Calculated properties

[DFT (r2SCAN)] monoclinic zirconium molybdate (space group C2/c, #15), -0.75% uniaxial strain along [001]: longest distance from Zr to its first shell of neighbours = 2.295 Å, mean transverse strain = 0.188 %